Calculated properties

r²SCAN run on Mg4Sc4ZnCu [Cmmm] finished: cell volume V (20 atoms) = 419.9 Å³
PBEsol run on Sr12Ag2InGa [Cmmm] finished: unit-cell volume = 1290 Å³, number of formula units Z = 2
r²SCAN run on magnesium lanthanum lutetium oxide MgLaLuO₄ [I4mm] finished: unit cell volume = 175.7 Å³, number of atoms in the cell = 14
MS-PBEl run on molybdenum ruthenium rhodium silicide Mo₂Ru₃RhSi₂ [I4mm] finished: cell volume = 214.7 Å³, number of atoms in the cell = 16